DFT results

Formula & Space group & System & Method & Remark & Result \\
\hline
Bi$_{2}$Se$_{2}$Te & - & sheet & PBEsol & - & computed largest E$_{g}$ near the Fermi energy 0.881 eV; computed E$_{gap}$ (HOMO-LUMO) 0.881 eV \\
CsRbC$_{2}$ & Pnma & neutral point defect Cs$_{\mathrm{Rb}}$, 32-atom cell & HSE06 & - & computed largest E$_{g}$ near the Fermi energy 4.569 eV; computed E$_{gap}$ (HOMO-LUMO) 4.569 eV \\
Ga$_{5}$P$_{4}$Sb & Cm & neutral point defect Sb$_{\mathrm{P}}$ (site 4 of 4), 30-atom cell & HSE06 & - & computed largest E$_{g}$ near the Fermi energy 0.618 eV; computed E$_{gap}$ (HOMO-LUMO) 0.618 eV \\
Zr2Pt2AlBi & Fdd2 & Au substituting for Pt, 1 in 8 & HSE06 & doubtful: the k-mesh, or the interpolation on it, may be too coarse & computed largest E$_{g}$ near the Fermi energy 1.129 eV \\
Cs$_{2}$NbSBr$_{5}$ & I4mm & point defect P$_{\mathrm{S}}$, 1 in 4 & r2SCAN & doubtful: the run may have ended in a false, metastable or unconverged electronic or spin state & computed largest E$_{g}$ near the Fermi energy 0.938 eV; computed E$_{gap}$ (HOMO-LUMO) 0.000 eV \\
CoS$_{2}$O$_{6}$F$_{2}$ & P-3 & neutral point defect V$_{\mathrm{F}}$, 33-atom cell & rVV10 & - & computed largest E$_{g}$ near the Fermi energy 0.972 eV; computed E$_{gap}$ (HOMO-LUMO) 0.398 eV \\
Mg5MnS6 & C2/m & Bi substituting for Mn, 1 in 4 & HSE06 & - & computed largest E$_{g}$ near the Fermi energy 2.543 eV; computed E$_{gap}$ (HOMO-LUMO) 0.328 eV; maximum local spin moment 4.512 Bohr magnetons \\
Zn$_{3}$Mo$_{2}$O$_{9}$ & P2$_{1}$/m & point defect Hg$_{\mathrm{Zn}}$ (site 3 of 3), 1 in 6 & HSE06 & - & computed largest E$_{g}$ near the Fermi energy 4.487 eV; computed E$_{gap}$ (HOMO-LUMO) 4.487 eV \\
Cd4ZnSeTe4 & I-4m2 & neutral Cd-on-Te antisite (next to 2 Cd and 2 Zn), 30-atom cell & MS-B86bl & doubtful & computed largest E$_{g}$ near the Fermi energy 0.377 eV \\